Computed values

| Crystal | Symmetry | Method | Result |
|---|---|---|---|
| Fr2GeH6 | Fm-3m | G0W0 with the Bethe-Salpeter equation (from r2SCAN) | energy of the lowest direct exciton by G0W0 and the Bethe-Salpeter equation 3.26 eV; calculated binding energy of the exciton that the optical gap counts 0.55 eV |
| SrB2O3F2 | P31m | G0W0 with the Bethe-Salpeter equation (from r2SCAN) | energy of the lowest direct exciton by G0W0 and the Bethe-Salpeter equation 10.07 eV; calculated binding energy of the exciton that the optical gap counts 0.88 eV |
| monazite-type CaSO4 | P2_1/c | G0W0 with the Bethe-Salpeter equation (from r2SCAN) | energy of the lowest direct exciton by G0W0 and the Bethe-Salpeter equation 9.05 eV; calculated binding energy of the exciton that the optical gap counts 0.91 eV |
| cesium silver hydride CsAgH2 | I-42d | G0W0 with the Wannier-Mott model (from r2SCAN) | energy of the lowest direct exciton by G0W0 and the Bethe-Salpeter equation 3.52 eV |